Calculated properties

When PdRb4Si2O7 (P-1) is calculated with r2SCAN, the electron density of states mass is 5.7 m_e, the effective density of conduction states at 300 K is 3.4e+20 per cm³, the distance to the next conduction band is 1.03 eV, the hole mass is 9.8 m_e, the hole density of states mass is 14 m_e and the effective density of valence states at 300 K is 1.3e+21 per cm³. We ran r²SCAN+rVV10 on C11H21O2P (P-1) and found that its electron density of states mass is 14 m_e, its effective density of conduction states at 300 K is 1.3e+21 per cm³, its distance to the next conduction band is 0.10 eV, its hole mass is 4.7 m_e, its hole density of states mass is 6.4 m_e and its effective density of valence states at 300 K is 4.1e+20 per cm³.